Computed values

Within r2SCAN, Pt9Ti2Sc (space group P4/mmm) is found to have an electrons per atom (filled shells, Sc 3d) of 1.8, a band centre from the Fermi level (filled shells, Sc 3d) of -3.39 eV, an electrons per atom (filled shells, Ti 3d) of 2.7, a band centre from the Fermi level (filled shells, Ti 3d) of -3.23 eV, an electrons per atom (filled shells, Pt 5d) of 9.0 and a band centre from the Fermi level (filled shells, Pt 5d) of -3.80 eV. C10H13CuN3O7 (space group P-1) was studied in r2SCAN+rVV10, where its site moments (Cu) equals 0.68 μB.